Calculated properties

1. LaIn₂ (space group No. 191): r2SCAN nearest neighbours (In–In) 2.88 Å, nearest neighbours (La–In) 3.49 Å
2. La₂Pd₄AlSn (space group No. 164): r2SCAN nearest neighbours (Pd–Al) 2.69 Å, nearest neighbours (Pd–Sn) 2.73 Å, nearest neighbours (La–Pd) 3.00 Å
3. Ta₂Co₂GaSb (space group No. 122): r2SCAN nearest neighbours (Ta–Co) 2.47 Å, nearest neighbours (Co–Ga) 2.51 Å, nearest neighbours (Co–Sb) 2.51 Å
4. Pd₃Zn₂Al₂ (space group No. 166): r2SCAN nearest neighbours (Pd–Al) 2.50 Å, nearest neighbours (Pd–Zn) 2.56 Å
5. Ca₄RuZn (space group No. 15): r2SCAN nearest neighbours (Ca–Ru) 2.88 Å, nearest neighbours (Ca–Zn) 3.16 Å
6. La2MgPd2 (space group P4/mbm): r2SCAN nearest neighbours (Pd–Pd) 2.92 Å, nearest neighbours (La–Pd) 2.98 Å, nearest neighbours (Mg–Pd) 3.09 Å
7. Nb3W2Mo2 (space group R-3m): r2SCAN nearest neighbours (W–Mo) 2.75 Å, nearest neighbours (Nb–Nb) 2.76 Å, nearest neighbours (Nb–Mo) 2.77 Å
8. Li₂YNpS₄ (space group No. 10): r2SCAN nearest neighbours (Li–S) 2.73 Å, nearest neighbours (Y–S) 2.74 Å, nearest neighbours (Np–S) 2.80 Å
9. La2Pt4As3P (space group P-4m2): r2SCAN nearest neighbours (Pt–As) 2.47 Å, nearest neighbours (Pt–P) 2.47 Å, nearest neighbours (La–As) 3.28 Å
10. KCaBeBr5 (space group C2/c): r2SCAN+rVV10 nearest neighbours (Be–Br) 2.19 Å, nearest neighbours (Ca–Br) 2.74 Å, nearest neighbours (K–Br) 3.12 Å
11. perovskite holmium scandium oxide: r2SCAN nearest neighbours (Sc–O) 2.07 Å, nearest neighbours (Ho–O) 2.21 Å
12. Y₃GeTe₂ (space group No. 12): r2SCAN+rVV10 nearest neighbours (Y–Ge) 2.88 Å, nearest neighbours (Y–Te) 3.03 Å
13. BaAgInP₂ (space group No. 12): r2SCAN+rVV10 nearest neighbours (In–P) 2.52 Å, nearest neighbours (Ag–P) 2.55 Å, nearest neighbours (Ba–P) 3.16 Å
14. ScTi2ZnN (space group P4/mmm): r2SCAN nearest neighbours (Ti–N) 2.05 Å, nearest neighbours (Sc–N) 2.17 Å, nearest neighbours (Sc–Zn) 2.91 Å
15. Sr₂NiCu (space group No. 194): r2SCAN+rVV10 nearest neighbours (Ni–Cu) 2.41 Å, nearest neighbours (Sr–Ni) 3.12 Å
16. NbVB₄ (space group No. 191): r2SCAN nearest neighbours (B–B) 1.76 Å, nearest neighbours (V–B) 2.31 Å, nearest neighbours (Nb–B) 2.43 Å
17. ZrPTe (space group No. 129): r2SCAN+rVV10 nearest neighbours (P–P) 2.62 Å, nearest neighbours (Zr–P) 2.68 Å, nearest neighbours (Zr–Te) 2.99 Å
18. VPd6Te (space group P4/mmm): r2SCAN nearest neighbours (Pd–Pd) 2.72 Å, nearest neighbours (V–Pd) 2.72 Å, nearest neighbours (Pd–Te) 2.80 Å
19. AuRhF₆ (space group No. 148): r2SCAN nearest neighbours (Rh–F) 1.95 Å, nearest neighbours (Au–F) 2.17 Å
20. NaSnBrF₂ (space group No. 11): r2SCAN nearest neighbours (Sn–F) 2.09 Å, nearest neighbours (Na–F) 2.31 Å, nearest neighbours (Na–Br) 2.98 Å
21. RbHgScTe₃ (space group No. 63): r2SCAN+rVV10 nearest neighbours (Hg–Te) 2.76 Å, nearest neighbours (Sc–Te) 2.98 Å, nearest neighbours (Rb–Te) 3.68 Å
22. Hf₂CoRh (space group No. 225): r2SCAN nearest neighbours (Hf–Co) 2.79 Å, nearest neighbours (Hf–Rh) 2.79 Å
23. Fe₇O₄(PO₄)₄ (space group No. 2): r2SCAN+U nearest neighbours (P–O) 1.50 Å, nearest neighbours (Fe–O) 1.87 Å
24. HfCoPdAl (space group No. 216): r2SCAN nearest neighbours (Co–Al) 2.70 Å, nearest neighbours (Hf–Co) 2.70 Å, nearest neighbours (Hf–Pd) 2.70 Å
25. CsLiBeH4 (space group P21/m): r2SCAN nearest neighbours (Be–H) 1.43 Å, nearest neighbours (Li–H) 1.80 Å, nearest neighbours (Cs–H) 3.00 Å
26. Sc₈CAs₃S₃ (space group No. 166): r2SCAN nearest neighbours (Sc–C) 2.34 Å, nearest neighbours (Sc–S) 2.63 Å, nearest neighbours (Sc–As) 2.64 Å
27. Sm₂Pd₂Cd (space group No. 127): r2SCAN nearest neighbours (Pd–Pd) 2.79 Å, nearest neighbours (Sm–Pd) 2.89 Å, nearest neighbours (Pd–Cd) 3.04 Å
28. Cm₂AsS (space group No. 166): r2SCAN nearest neighbours (Cm–S) 2.89 Å, nearest neighbours (Cm–As) 2.91 Å
29. FeTeSe (space group No. 10): r2SCAN nearest neighbours (Fe–Se) 2.44 Å, nearest neighbours (Fe–Te) 2.76 Å
30. Y₃Cu₃Al (space group No. 12): r2SCAN nearest neighbours (Cu–Al) 2.45 Å, nearest neighbours (Cu–Cu) 2.47 Å, nearest neighbours (Y–Cu) 2.93 Å
31. Ni2RhTe4 (space group Imma): r2SCAN nearest neighbours (Ni–Te) 2.46 Å, nearest neighbours (Rh–Te) 2.63 Å
32. Ta4Nb2W3 (space group P-3m1): r2SCAN nearest neighbours (Nb–W) 2.72 Å, nearest neighbours (Ta–W) 2.78 Å